DFT results

Task: estimate the r2SCAN+rVV10 result for Na2LiInI4 (space group Cmcm).
Answer: EFG asymmetry parameter η at the In site 0.26, unsigned quadrupole coupling constant (QCC) of In 34.6 MHz and frequency of the uppermost In NQR line 5.74 MHz

Task: estimate the r2SCAN+U result for NiZrF6 (space group Fm-3m).
Answer: EFG asymmetry parameter η at the F site 0.00

Task: estimate the r²SCAN result for HfIrPtCu (space group Pmmm).
Answer: EFG asymmetry parameter η at the Hf site 0.54, EFG tensor eigenvalue Vzz for Cu -2.59 ×10²¹ V/m² and EFG asymmetry parameter η at the Cu site 0.32

Task: estimate the r²SCAN result for TiVC (space group P3m1).
Answer: EFG asymmetry parameter η at the C site 0.00

Q: What does r²SCAN give for SrCa2Cu (space group P4/mmm)?
A: The EFG asymmetry parameter η at the Cu site is 0.00.

Q: What does r2SCAN+U give for quadruple perovskite DyCu3Fe4O12 (space group Im-3)?
A: The EFG asymmetry parameter η at the Fe site is 0.00, the EFG tensor eigenvalue Vzz for O is 8.30 ×10²¹ V/m², the EFG asymmetry parameter η at the O site is 0.95, the unsigned quadrupole coupling constant (QCC) of O is 5.14 MHz and the frequency of the uppermost O NQR line is 1.37 MHz.

Q: What does r²SCAN give for RbLi3Zn4F12 (space group Im-3)?
A: The EFG asymmetry parameter η at the Zn site is 0.00, the unsigned quadrupole coupling constant (QCC) of Zn is 4.31 MHz, the frequency of the uppermost Zn NQR line is 1.29 MHz, the EFG tensor eigenvalue Vzz for F is 7.80 ×10²¹ V/m² and the EFG asymmetry parameter η at the F site is 0.52.

Q: What does r²SCAN give for SrCa5 (space group Cm)?
A: The EFG asymmetry parameter η at the Sr site is 0.86.

Task: estimate the r2SCAN+rVV10 result for AgCuHgGeSe4 (space group I-4).
Answer: EFG asymmetry parameter η at the Ag site 0.00, EFG tensor eigenvalue Vzz for Cu -1.76 ×10²¹ V/m², EFG asymmetry parameter η at the Cu site 0.00, unsigned quadrupole coupling constant (QCC) of Cu 9.39 MHz and frequency of the uppermost Cu NQR line 4.69 MHz

Task: estimate the r2SCAN+U result for Na4BaCu3F12 (space group Im-3).
Answer: EFG asymmetry parameter η at the Cu site 0.20, unsigned quadrupole coupling constant (QCC) of Cu 76.6 MHz, frequency of the uppermost Cu NQR line 38.5 MHz, EFG tensor eigenvalue Vzz for F 8.45 ×10²¹ V/m² and EFG asymmetry parameter η at the F site 0.07

Q: What does r²SCAN give for HfAuZn (space group P-6m2)?
A: The EFG asymmetry parameter η at the Hf site is 0.00, the EFG tensor eigenvalue Vzz for Zn is 8.46 ×10²¹ V/m² and the EFG asymmetry parameter η at the Zn site is 0.00.

Task: estimate the r2SCAN+U result for HgMn3O7 (space group R-3).
Answer: EFG asymmetry parameter η at the Mn site 0.91

Q: What does r2SCAN+rVV10 give for GeSb4Se4 (space group P-3m1)?
A: The EFG asymmetry parameter η at the Ge site is 0.00.

Task: estimate the r²SCAN result for ZrVGe (space group P4/nmm).
Answer: EFG asymmetry parameter η at the Ge site 0.00, unsigned quadrupole coupling constant (QCC) of Ge 3.31 MHz and frequency of the uppermost Ge NQR line 0.551 MHz

Q: What does r²SCAN give for BaMgSi (space group P4/nmm)?
A: The EFG asymmetry parameter η at the Si site is 0.00.

Q: What does r²SCAN give for Rb4MgU3O12 (space group Im-3m)?
A: The EFG asymmetry parameter η at the U site is 0.00.

Q: What does r2SCAN+rVV10 give for Ba8RhPd2 (space group C2/m)?
A: The EFG asymmetry parameter η at the Rh site is 0.80 and the EFG asymmetry parameter η at the Pd site is 0.16.

Task: estimate the r²SCAN result for Al6Am4PoO12 (space group I-43m).
Answer: EFG asymmetry parameter η at the O site 0.28, unsigned quadrupole coupling constant (QCC) of O 1.47 MHz and frequency of the uppermost O NQR line 0.433 MHz

Q: What does r²SCAN give for Li6GeO4Br2 (space group F-43m)?
A: The EFG asymmetry parameter η at the O site is 0.00, the unsigned quadrupole coupling constant (QCC) of O is 5.86 MHz and the frequency of the uppermost O NQR line is 1.76 MHz.

Q: What does r²SCAN give for Rh2PtBi4 (space group Fdd2)?
A: The EFG asymmetry parameter η at the Rh site is 0.96.

Q: What does r²SCAN give for BaZn4Sn12 (space group Im-3)?
A: The EFG asymmetry parameter η at the Sn site is 0.07.

Task: estimate the r2SCAN+rVV10 result for ordered Hg0.5Cd0.5Br2 (space group P-4m2).
Answer: EFG asymmetry parameter η at the Cd site 0.00

Task: estimate the r²SCAN result for BaSrZn (space group P4/mmm).
Answer: EFG asymmetry parameter η at the Ba site 0.00 and EFG asymmetry parameter η at the Sr site 0.00

Q: What does r²SCAN give for LaZrIr (space group P4/nmm)?
A: The EFG asymmetry parameter η at the La site is 0.00, the unsigned quadrupole coupling constant (QCC) of La is 32.5 MHz, the EFG tensor eigenvalue Vzz for Zr is 6.10 ×10²¹ V/m² and the EFG asymmetry parameter η at the Zr site is 0.00.

Task: estimate the r²SCAN result for Li2HfPd2 (space group I4/mmm).
Answer: EFG asymmetry parameter η at the Pd site 0.00, unsigned quadrupole coupling constant (QCC) of Pd 97.0 MHz and frequency of the uppermost Pd NQR line 29.1 MHz

Task: estimate the r²SCAN result for Sc4Pt2Ag (space group R-3m).
Answer: EFG asymmetry parameter η at the Ag site 0.00

Task: estimate the r²SCAN result for NbPt2Cu (space group P4/mmm).
Answer: EFG asymmetry parameter η at the Nb site 0.00, EFG tensor eigenvalue Vzz for Cu 0.59 ×10²¹ V/m² and EFG asymmetry parameter η at the Cu site 0.00

Q: What does r²SCAN give for Ca2MgPd (space group P4/mmm)?
A: The EFG asymmetry parameter η at the Pd site is 0.00, the unsigned quadrupole coupling constant (QCC) of Pd is 37.8 MHz and the frequency of the uppermost Pd NQR line is 11.3 MHz.

Q: What does r²SCAN give for Ba2Pt6SiB (space group R-3m)?
A: The EFG asymmetry parameter η at the B site is 0.00 and the frequency of the uppermost B NQR line is 0.200 MHz.